Simulation summary

Calculations on Sc<sub>2</sub>RuMg<sub>2</sub> (I4/mmm, No. 139) with HSE06 hybrid DFT yield a volume of the unit cell of 207.9 Å³ and a number of formula units Z of 2. With PBE+SOC, we obtain for ordered CsCd<sub>0.5</sub>Hg<sub>0.5</sub>H<sub>3</sub> (Fm-3m, No. 225) a unit-cell volume of 645.2 Å³ and a number of atoms in the cell of 40. Calculations on PtNi3 (Pmmm) with PET-OMat-S (machine-learned potential) yield a unit cell volume of 48.54 Å³ and a number of atoms in the cell of 4. With DFT (PBE), we obtain for SnSiO<sub>4</sub> (Pmn2<sub>1</sub>, No. 31) a volume of the conventional unit cell of 125.4 Å³ and a number of formula units Z of 2. Calculations on AlBNP (P3m1, No. 156) with DFT-LDA yield a unit cell volume of 44.89 Å³ and a number of formula units Z of 1. With rev-vdW-DF2, we obtain for CsGeBrI<sub>2</sub> (P4/mmm, No. 123) a volume of the unit cell (Z = 1) of 201.4 Å³. Calculations on InAl2As3 (P3m1) with r2SCAN meta-GGA yield a cell volume V of 147.8 Å³ and a number of atoms in the cell of 6. Calculations on BaRu2Sn (R-3m) with r2SCAN+D3(BJ)-ATM yield a volume of the conventional unit cell (hexagonal axes, Z = 3) of 317.4 Å³. With MACE-MPA-0 (machine-learned potential), we obtain for orthorhombic antiperovskite Ca<sub>3</sub>SiO (Pnma, No. 62) a unit-cell volume of 430.9 Å³ and a number of atoms in the cell of 20. Calculations on CoPtAgAl<sub>3</sub> (I4/mmm, No. 139) with DFT (PBEsol) yield a cell volume of 334.6 Å³, a number of atoms in the cell of 24 and a volume per atom of 13.94 Å³. Calculations on Co<sub>8</sub>SiGe<sub>3</sub> (Pm, No. 6) with DFT (PBEsol) yield a conventional cell volume of 130.5 Å³ and a number of formula units Z of 1. With r2SCAN meta-GGA, we obtain for GeSi<sub>3</sub> (P-6m2, No. 187) a unit cell volume of 165.8 Å³ and a number of formula units Z of 2. With HSE06 hybrid DFT, we obtain for CdSiAsP (I212121) a volume of the conventional unit cell of 360.8 Å³ and a number of formula units Z of 4. Calculations on La12Fe6Sn (Im-3) with r2SCAN meta-GGA yield a unit cell volume (Z = 2) of 1099 Å³. With DFT-LDA, we obtain for TaNi<sub>5</sub> (F-43m, No. 216) a unit-cell volume (24 atoms) of 267.6 Å³. With r2SCAN meta-GGA, we obtain for CsCN<sub>4</sub>O<sub>2</sub> (P-1, No. 2) a unit-cell volume (16 atoms) of 243.2 Å³.